We ran r2SCAN+rVV10 on NdScO3(100) (Pnma) deposited on SrCN2(01-12) (R-3m) and found that its work of separation is 1.22 J/m², its shortest distance across is 2.42 Å and its interface dipole is 0.58 eV.
When WS2(0001) (P6_3/mmc) deposited on AlGaN2(100) (Pmc2_1) [wurtzite (11-20)] is calculated with r2SCAN+rVV10, the work of separation is 0.37 J/m², the shortest distance across is 3.03 Å and the interface dipole is -0.23 eV.
We ran r2SCAN+rVV10 on I-42d CdSiAs2(110) on I-42d MgGeP2(110) and found that its work of separation is 1.72 J/m², its shortest distance across is 2.24 Å and its interface dipole is 0.09 eV.
We ran r2SCAN+rVV10 on Bi2MoO6(100) (Pca2_1) deposited on Y2MoO6(010) (C2/c) and found that its work of separation is 1.78 J/m², its shortest distance across is 2.17 Å and its interface dipole is -0.230 eV.
We ran r2SCAN+rVV10 on F-43m SiGe(110) on Cmcm Gd3NbO7(100) and found that its work of separation is 1.52 J/m², its shortest distance across is 1.64 Å and its interface dipole is 3.32 eV.
We ran r2SCAN+rVV10 on LuNbO4(010) (C2/c) deposited on NaN3(01-12) (R-3m) and found that its work of separation is 0.660 J/m², its shortest distance across is 2.27 Å and its interface dipole is 1.44 eV.
When P-31m PbSb2O6(10-11) on Fm-3m SnTe(110) is calculated with r2SCAN+rVV10, the work of separation is 0.66 J/m², the shortest distance across is 2.08 Å and the interface dipole is 0.38 eV.
We ran r2SCAN+rVV10 on Fm-3m HfN(100) on Pm-3m HoRh(100) and found that its work of separation is 3.38 J/m², its shortest distance across is 2.15 Å and its contact potential is -1.98 eV.
We ran r2SCAN+rVV10 on CaAl4O7(100) (C2/c) deposited on SrCaSn(100) (Pnma) and found that its work of separation is 1.00 J/m², its shortest distance across is 2.18 Å and its interface dipole is -0.43 eV.
When W(110) (Im-3m) deposited on Cu3Al(100) (Pmmn) is calculated with r2SCAN+rVV10, the work of separation is 4.14 J/m², the shortest distance across is 2.49 Å and the contact potential is 0.141 eV.
When P213 RhSi(110) on P63/mcm Hf5Al3N(10-10) is calculated with r2SCAN+rVV10, the work of separation is 3.44 J/m², the shortest distance across is 2.44 Å and the contact potential is 0.40 eV.
When Immm K2PtS2(011) on P3121 Te(10-10) is calculated with r2SCAN+rVV10, the work of separation is 0.433 J/m², the shortest distance across is 3.03 Å and the interface dipole is -1.51 eV.
When bilayer InTeI is calculated with r2SCAN+rVV10, the work of separation is 0.20 J/m², the shear stiffness is 8.9 GPa/nm and the gap between the layers' outermost nuclei is 2.390 Å.
We ran r2SCAN+rVV10 on PtO2(010) (Pnnm) deposited on SnO2(110) (P4_2/mnm), fit 2 and found that its work of separation is 2.03 J/m², its shortest distance across is 1.99 Å and its interface dipole is 0.282 eV.
We ran r2SCAN+rVV10 on In(101) (I4/mmm) deposited on ZnO(0001)A (P6_3mc) (remark: this method failed a lab check: work of separation) and found that its work of separation is 1.55 J/m².
When ZnTe(110) (F-43m) deposited on CaF2(110) (Fm-3m) is calculated with r2SCAN+rVV10, the work of separation is 0.25 J/m², the shortest distance across is 1.94 Å and the interface dipole is 1.90 eV.